Computed values

Compound, Space group, Method, Result
ZnAgF3, R-3c, r2SCAN meta-GGA, cell volume (hexagonal axes) 372.6 Å³; number of formula units Z 6
Sn3SeTe2, P-3m1, SCAN, unit-cell volume 181.2 Å³; number of formula units Z 1